Computed values

PBEsol predicts that tetragonal InSn3Se4 (space group P4/mmm) has a volume of the conventional unit cell (Z = 1) of 207.3 Å³.
MACE-MPA-0 (machine-learned potential) predicts that hexagonal Ca2Cu2AsSb (space group P-6m2) has a volume of the conventional unit cell of 132.3 Å³, a number of formula units Z of 1 and a volume per atom of 22.05 Å³.
vdW-DF-cx gives hexagonal CaPdP (space group P63/mmc) a volume of the conventional unit cell of 118.0 Å³, a number of atoms in the cell of 6 and a volume per atom of 19.67 Å³.
MACE-MPA-0 (machine-learned potential) predicts that tetragonal Ba2GeO4 (space group I4/mmm) has a volume of the conventional unit cell of 216.2 Å³ and a number of formula units Z of 2.